## lanthanum oxycarbonate (La2O2(CO3)) [Ama2, #40]
r2SCAN results
volume of the unit cell: 461.1 Å³
number of formula units Z: 4

## InSe [I4/mcm]
PBEsol results
volume of the unit cell: 422.8 Å³
number of formula units Z: 8
volume per atom: 26.42 Å³

## SrNdCrRuO6 [P21]
r2SCAN results
volume of the unit cell (Z = 2): 235.8 Å³
volume per atom: 11.79 Å³

## Pb2Bi [P-3m1]
r2SCAN results
volume of the unit cell (3 atoms): 93.93 Å³

## In7N3P3As [Imm2, #44]
r2SCAN results
volume of the unit cell: 593.3 Å³
number of formula units Z: 2

## Li4FeO9P2 [C2/m, #12]
r2SCAN+U results
volume of the unit cell (Z = 4): 659.2 Å³

## BaSbO3 [R-3, #148]
vdW-DF-C09 results
volume of the unit cell (hexagonal axes): 463.2 Å³
number of atoms in the cell: 30

## Ta2Hf3Fe2O13 [C2/m, #12]
PBE results
volume of the unit cell: 538.8 Å³
number of formula units Z: 2
volume per atom: 13.47 Å³

## AlPd4 [I4/m, #87]
r2SCAN results
volume of the unit cell: 146.5 Å³
number of formula units Z: 2

## PbHfZr2Ba4O12 [I4/mmm, #139]
SevenNet-0+D3(BJ) (machine-learned potential) results
volume of the unit cell: 608.5 Å³
number of formula units Z: 2

## Mg2ZnCdPt2O8 [Imm2]
r2SCAN results
volume of the unit cell: 324.6 Å³
number of formula units Z: 2

## Sn2CoFe5 [Amm2, #38]
r2SCAN results
volume of the unit cell: 225.4 Å³
number of atoms in the cell: 16

## lanthanum monofluoride (LaF) [P-3m1, #164]
r2SCAN results
volume of the unit cell: 1595 Å³
number of atoms in the cell: 68

## Sn3Rh2La9 [P-3m1, #164]
PBEsol results
volume of the unit cell (14 atoms): 430.6 Å³

## ordered Ge0.375Si0.625 [Cm, #8]
r2SCAN results
volume of the unit cell (16 atoms): 350.9 Å³

## alpha-lithium aluminate [R-3m, #166]
SCAN results
volume of the unit cell (hexagonal axes, Z = 3): 95.28 Å³

## tetragonal silver gallium sulfide
HSE06 results
volume of the unit cell (16 atoms): 348.3 Å³
volume per atom: 21.77 Å³

## SrAg3AlGa [P63/mmc]
MACE-MPA-0 (machine-learned potential) results
volume of the unit cell (12 atoms): 258.7 Å³

## Ag3RbTe2 [C2/m, #12]
r2SCAN results
volume of the unit cell (Z = 4): 697.0 Å³
volume per atom: 29.04 Å³

## Sc5Y3O12 [Ia-3d, #230]
r2SCAN results
volume of the unit cell (Z = 8): 2085 Å³

## tricalcium aluminate (Ca3Al2O6) [R3, #146]
PBE0 results
volume of the unit cell (hexagonal axes): 1368 Å³
number of formula units Z: 9

## Ni4BC [I422, #97]
PET-OMat-S (machine-learned potential) results
volume of the unit cell (12 atoms): 104.5 Å³
volume per atom: 8.708 Å³

## yttrium scandate (YScO3) [P3m1, #156]
PBE results
volume of the unit cell (Z = 1): 62.99 Å³
volume per atom: 12.60 Å³

## orthorhombic Zn2BaAs2
rev-vdW-DF2 results
volume of the unit cell (Z = 4): 463.4 Å³
volume per atom: 23.17 Å³

## BaHBrCl [Pm, #6]
PBEsol results
volume of the unit cell (Z = 2): 206.8 Å³
volume per atom: 25.85 Å³

## Cr3NbTa2N6 [P31m, #157]
PET-OMat-S (machine-learned potential) results
volume of the unit cell (Z = 1): 144.1 Å³
volume per atom: 12.01 Å³

## NbAsSe3 [Pnma, #62]
r2SCAN+rVV10 results
volume of the unit cell: 500.0 Å³
number of atoms in the cell: 20

## NiCe [Pm-3m, #221]
LDA results
volume of the unit cell (2 atoms): 36.41 Å³

## CdBi6Te4 [P3m1, #156]
r2SCAN+rVV10 results
volume of the unit cell: 374.5 Å³
number of formula units Z: 1

## BaSr3Zn2As2Sb2 [Pm]
r2SCAN results
volume of the unit cell (10 atoms): 322.0 Å³

## SnAuAs [P3m1, #156]
r2SCAN results
volume of the unit cell: 65.28 Å³
number of formula units Z: 1

## Mg8MoCd8Sn15As31Se [P1]
r2SCAN+rVV10 results
volume of the unit cell: 1763 Å³
number of atoms in the cell: 64
volume per atom: 27.55 Å³